Simulation summary

rSCAN predicts that Ho2O2S in P-3m1 (remark: other calculations of this phase find no net moment) has a magnetic moment of 8.0 μB/formula unit. r2SCAN+rVV10 gives RbCaCl₃ in R3̄c, no. 167 a net magnetic moment per f.u. of 0.00 μB. r2SCAN predicts that SrTi2SnO6 in R3m has a net magnetic moment per f.u. of 0.00 μB. r2SCAN predicts that γ''-NbNi₃ in I4/mmm, no. 139 has a total magnetic moment of 0.00 μB/formula unit.